DFT results

Crystal  Space group  Functional  Energy above hull [meV/atom]  Cohesive energy [eV/atom]  States at Fermi level [per eV per atom]  Unenhanced Sommerfeld coefficient [mJ/(mol K²)]  Density [g/cm³]
Ca2Ga2Al  C2/m  r²SCAN  4  3.20  0.40  4.75  3.51
filled skutterudite Ru4CeAs12  -  r²SCAN  0.0  4.29  0.05  2.0  7.73